First-principles data

1. EuGe2-type barium disilicide: SG4 unit cell volume (Z = 1) 72.36 Å³, volume per atom 24.12 Å³
2. NbIr2Cu [P4/mmm]: PBEsol unit-cell volume 56.61 Å³, number of atoms in the cell 4, volume per atom 14.15 Å³
3. RuSeTe [P2_13]: HSE06 unit-cell volume (Z = 4) 235.0 Å³
4. CrPd2Au [P4/mmm]: PBEsol cell volume V 59.30 Å³, number of atoms in the cell 4
5. KSn2Br5 [I4/mcm]: PET-OMat-S (machine-learned potential) unit-cell volume 1084 Å³, number of formula units Z 4
6. Cs5HoTe4 [Pmmn]: PBE cell volume (Z = 2) 1221 Å³
7. Cd4GeSiO8 [I-4]: MACE-MPA-0 (machine-learned potential) cell volume 412.1 Å³, number of atoms in the cell 28, volume per atom 14.72 Å³
8. W2OsB2 [P4/mbm]: r2SCAN unit cell volume (10 atoms) 111.7 Å³, volume per atom 11.17 Å³
9. carbon [R-3]: PBEsol unit cell volume (hexagonal axes, 24 atoms) 133.1 Å³
10. LaLuAl2O6 [P-3m1]: PBE volume of the conventional unit cell 125.4 Å³, number of atoms in the cell 10
11. CsIrS2 [R-3m]: r2SCAN unit cell volume (hexagonal axes) 270.1 Å³, number of formula units Z 3
12. Y2IrNiZn [Imm2]: PET-OMat-S (machine-learned potential) unit-cell volume 194.7 Å³, number of formula units Z 2, volume per atom 19.47 Å³
13. BaIn2B2O7 [Cmcm]: HSE06 conventional cell volume 684.5 Å³, number of formula units Z 4
14. SrAuIn3 [I4mm]: r2SCAN volume of the conventional unit cell (10 atoms) 263.9 Å³
15. BaSrZr2O6 [Cmcm]: r2SCAN unit cell volume 577.2 Å³, number of atoms in the cell 40, volume per atom 14.43 Å³
16. BeAuF5 [C2/c]: r2SCAN+rVV10 cell volume 329.0 Å³, number of formula units Z 4, volume per atom 11.75 Å³